Simulation summary

monoclinic ZrSe3 (10-1) surface [No. 11], terminated by a half-occupied layer of Se, with Zr, a half-occupied layer of Se and Se beneath, from the bulk band edges by HSE06 => surface ionization potential 5.46 eV
mullite-type Al5O6(BO3), (010) face by r2SCAN => surface ionization potential 7.48 eV
monoclinic InSb2S4F (001) surface [No. 12], SbS-terminated, with S beneath, from the bulk band edges by HSE06 => surface ionization potential 5.57 eV
tetragonal B2AsP (100) surface [No. 115], BAs-terminated, with BP beneath, from the bulk band edges by r2SCAN => surface ionization potential 5.35 eV
pekovite (SrSi2B2O8), (100) face, terminated by O (out of 3 O), with 2 B, 2 O (out of 3 O), 2 O, Sr, 2 O, 2 Si, O, O, 2 Si, 2 O, Sr, 2 O and 3 O beneath, from the bulk band edges by HSE06 => surface ionization potential 7.92 eV
orthorhombic FrRbRaSrBi2 (010) surface [No. 26] by r2SCAN => surface ionization potential 2.21 eV
hexagonal La3AgSiS7 (10-11) surface [No. 173], S-terminated, with a half-occupied layer of S, Ag, La (out of LaS) and La2S2 beneath, from the bulk band edges by HSE06 => surface ionization potential 6.16 eV
orthorhombic CsTaB2O6 (110) surface [No. 31], BO2-terminated, with 2 O beneath, from the bulk band edges by r2SCAN => surface ionization potential 6.28 eV
tetragonal CuZn2GaTe4 (110) surface [No. 121], CuGaTe2-terminated, with Zn2Te2 beneath, from the bulk band edges by HSE06 => surface ionization potential 5.32 eV
delafossite CuScO2 [R-3m], (11-20) surface, ending in CuScO2 over CuScO2, from the bulk band edges by r2SCAN => surface ionization potential 4.19 eV
monoclinic Sr2DyRuO6 (10-1) surface [No. 14], O-terminated, with O and O beneath, from the bulk band edges by r2SCAN (remark: 4f levels left out) => surface ionization potential 5.34 eV
La3NS3 [Pnma], (100) surface, ending in LaS over S, from the bulk band edges by HSE06 => surface ionization potential 5.20 eV